Calculated properties

When CrSi2O5 (C2/m, no. 12) (transition: Néel) is calculated with HSE06 fit to orders, Monte Carlo, the Néel temperature T_N from a fit to HSE06 energies of magnetic orderings is 121 K.